crystal	space group	system	method	conduction-band effective mass [mₑ]	lab value
rhombohedral ZnBeSe2	R3m	(0001) plane strained biaxially by +1%	DFT (PBEsol)	0.15	-
orthorhombic CdS	Cmc21	-	DFT (PBEsol)	0.12	CdS (P63mc): electron mass = 0.2 m_e (300 K)